Computed values

Crystal  Space group  Theory  Result
FeNi₃  No. 12  DFT-r2SCAN  volume of the unit cell 86.96 Å³; number of atoms in the cell 8
PtBrCl  Cm  r2SCAN+rVV10  volume of the unit cell 147.5 Å³; number of atoms in the cell 6
Li₂Sc₂CO₂  No. 166  DFT-r2SCAN  volume of the unit cell (hexagonal axes, 21 atoms) 216.5 Å³; volume per atom 10.31 Å³
MoGeSi  Pnma  DFT-r2SCAN  volume of the unit cell (12 atoms) 178.6 Å³